Calculated properties

Compound & Space group & Method & Result \\
\hline
CuAu-type In$_{0.5}$Ga$_{0.5}$P & - & r2SCAN meta-GGA & explicit (electron-phonon) part of the temperature derivative of the energy gap at 300 K -0.28 meV/K; explicit (electron-phonon) part of the zero-point shift of E$_{g}$ -50 meV; phonon-induced band gap shift at 300 K (fixed lattice, including zero-point motion) -110 meV \\
BeGeAsP & I212121 & r2SCAN meta-GGA & temperature derivative of the energy gap at 300 K -0.26 meV/K; energy gap shift due to zero-point motion -60 meV; total bandgap shift (zero-point + thermal) at 300 K -109 meV; ΔE$_{g}$ (0 K → 300 K) -49 meV; Tr(ε$_{∞}$)/3 10.30 \\
corundum-type Mg$_{4}$Ta$_{2}$O$_{9}$ & #165 & r2SCAN meta-GGA & temperature derivative of the energy gap at 300 K -0.81 meV/K; energy gap shift due to zero-point motion -710 meV; total bandgap shift (zero-point + thermal) at 300 K -824 meV; ΔE$_{g}$ (0 K → 300 K) -114 meV; Tr(ε$_{∞}$)/3 3.60 \\
ordered Mg$_{0.75}$Zn$_{0.25}$O & #8 & r2SCAN meta-GGA & explicit (electron-phonon) part of the temperature derivative of the energy gap at 300 K -0.56 meV/K; explicit (electron-phonon) part of the zero-point shift of E$_{g}$ -427 meV; phonon-induced band gap shift at 300 K (fixed lattice, including zero-point motion) -523 meV \\
ordered Ga$_{0.125}$Al$_{0.875}$N & #8 & r2SCAN meta-GGA & slope of E$_{g}$(T) at 300 K from lattice expansion alone -0.10 meV/K; ΔE$_{g}$ from zero-point lattice expansion -76 meV; band gap shift at 300 K due to zero-point and thermal lattice expansion -87 meV \\
Ga3AlN4 & Cm & r2SCAN meta-GGA & slope of E$_{g}$(T) at 300 K from lattice expansion alone -0.10 meV/K; ΔE$_{g}$ from zero-point lattice expansion -60 meV; band gap shift at 300 K due to zero-point and thermal lattice expansion -73 meV \\
Ag2CdSnSe2S2 & C2 & r2SCAN meta-GGA & explicit (electron-phonon) part of the temperature derivative of the energy gap at 300 K 0.18 meV/K; explicit (electron-phonon) part of the zero-point shift of E$_{g}$ -39 meV; phonon-induced band gap shift at 300 K (fixed lattice, including zero-point motion) 30 meV \\